Sm2Pd2In (P4/mbm)
functional: r2SCAN
resistivity rise at 300 K: 0.34 % per K
resistivity at 77 K: 8.4 μΩ cm
resistivity of 8nm wire along best of three axes at 300 K: 49 μΩ cm
current weighted mean free path at 300 K: 5.0 nm
Drude lifetime at 300 K: 8.7 fs
electronic thermal conductivity by Wiedemann Franz at 300 K: 19 W/(m K)

D022 TiAl3 (I4/mmm)
functional: r2SCAN
resistivity rise at 300 K: 0.42 % per K
resistivity at 77 K: 0.65 μΩ cm
resistivity of 8nm wire along best of three axes at 300 K: 27 μΩ cm
current weighted mean free path at 300 K: 16 nm
Drude lifetime at 300 K: 26 fs
electronic thermal conductivity by Wiedemann Franz at 300 K: 77 W/(m K)

D8m pentamolybdenum trisilicide
functional: r2SCAN
resistivity rise at 300 K: 0.38 % per K
resistivity at 77 K: 5.3 μΩ cm
resistivity of 8nm wire along best of three axes at 300 K: 62 μΩ cm
current weighted mean free path at 300 K: 4.0 nm
Drude lifetime at 300 K: 9.4 fs
electronic thermal conductivity by Wiedemann Franz at 300 K: 17 W/(m K)

BaPtP (P213)
functional: PBEsol + SOC
resistivity rise at 300 K: 0.37 % per K
resistivity at 77 K: 25 μΩ cm
resistivity of 8nm wire along best of three axes at 300 K: 220 μΩ cm
current weighted mean free path at 300 K: 3.8 nm
Drude lifetime at 300 K: 13 fs
electronic thermal conductivity by Wiedemann Franz at 300 K: 4.6 W/(m K)